Computed values

Cs2AgNbS4 [Fddd] by r2SCAN+rVV10 => compression modulus 19 GPa
cubic Ce(BH4)3 [#226] by r2SCAN meta-GGA => ΔEf -0.33 eV/atom
I4/mmm MoSi2(001) on P63/mmc Mg(0001) by r2SCAN+rVV10 => ideal work of separation 2.07 J/m2, closest atomic contact across the interface 2.57 Å, contact potential 0.766 eV
monoclinic RbSc5Te8 [#12] by r2SCAN and r2SCAN+rVV10 => static dielectric constant 19.2
rhombohedral Mg8Mn3O11 [#166] by r2SCAN+U => ΔEf -2.74 eV/atom
3R-Lu2CCl2 by r2SCAN+rVV10 (remark: without LO-TO splitting) => highest phonon wavenumber at q = 0 (without LO–TO splitting) 562 1/cm
Ni5ZnSb [P4/mmm] by r2SCAN meta-GGA => electric field gradient (EFG) Vzz at zinc nuclei -0.91 ×10²¹ V/m², η of the EFG at Zn 0.00, absolute value of the nuclear quadrupole coupling constant of zinc 2.68 MHz, max. NQR freq. (Zn) 0.803 MHz, electric field gradient (EFG) Vzz at antimony nuclei -9.81 ×10²¹ V/m², η of the EFG at Sb 0.00
Ni4PdPt4 [I4/mmm] by r2SCAN meta-GGA => DOS at the Fermi level (SOC included) 0.86 per eV per atom
monoclinic tripotassium hydrogen diselenate (K3HSe2O8) [#15], holes by HSE06 + SOC => Seebeck coefficient α for a doping density of 1e+18/cm³ at 300 K 686 uV/K, Seebeck coefficient α for a doping density of 1e+19/cm³ at 300 K 487 uV/K, Seebeck coefficient α for a doping density of 1e+20/cm³ at 300 K 290 uV/K, Seebeck coefficient α for a doping density of 1e+21/cm³ at 300 K 109 uV/K
orthorhombic KNaS [#62], vacancy on the K sublattice (VK) by r2SCAN with HSE06 band edges (remark: further charges may be stable) => no-phonon line energy for electron trapping by the defect in charge state 0 2.68 eV, structural relaxation energy after a defect of charge 0 captures an electron 0.63 eV, mean phonon energy of the q → q − 1 electron-capture transition with q = 0 25 meV, lower bound on the Huang–Rhys factor S for electron capture in charge state 0 25.1, configuration-coordinate crossing-point barrier for electron capture by the 0 charge state 1.68 eV, PL band maximum ħω_max for radiative capture of a CBM electron in charge state 0 2.06 eV
orthorhombic HfFe4Si2 [#58] by r2SCAN meta-GGA => shortest Fe–Si bond length 2.30 Å, shortest Hf–Si bond length 2.79 Å
rhombohedral GaAlNP [#160] by GGA-PBEsol (remark: without LO-TO splitting) => highest phonon wavenumber at q = 0 (without LO–TO splitting) 666 1/cm